{"formula": "Y3Al5O12 garnet", "case": "(100) face, terminated by a half-occupied layer of YAl, with 2 O beneath, from the bulk band edges", "xc": "HSE06", "E_vac − E_CBM [eV]": 1.4}